We ran r2SCAN on TaW2Mo2 intermetallic in R-3m and found that its unit-cell volume (hexagonal axes, 15 atoms) is 241.9 Å³.

When MgBeSn2As4 (magnesium beryllium tin arsenide) in I-4 is calculated with HSE06, the unit-cell volume is 395.9 Å³, the number of formula units Z is 2 and the volume per atom is 24.74 Å³.

When Y2SbTe in R-3m is calculated with MACE-MPA-0 (machine-learned potential), the unit-cell volume (hexagonal axes, Z = 3) is 357.4 Å³.

We ran r2SCAN on Zr2Cu intermetallic in C2/m and found that its unit-cell volume is 233.8 Å³, its number of atoms in the cell is 12 and its volume per atom is 19.48 Å³.

When CuAl2-type iron digermanide is calculated with MACE-MPA-0 (machine-learned potential) (remark: not the ground state), the unit-cell volume (Z = 4) is 175.7 Å³.

We ran PBEsol on Hf2ZrNi3Al3 in Amm2 and found that its unit-cell volume (Z = 2) is 275.9 Å³ and its volume per atom is 15.33 Å³.

When V6GeSn5 in P3m1 is calculated with PBEsol (remark: doubtful), the unit-cell volume is 280.3 Å³, the number of formula units Z is 1 and the volume per atom is 23.35 Å³.

We ran r²SCAN-L on Pd9Ni2Au intermetallic in P4/mmm and found that its unit-cell volume is 178.3 Å³, its number of atoms in the cell is 12 and its volume per atom is 14.86 Å³.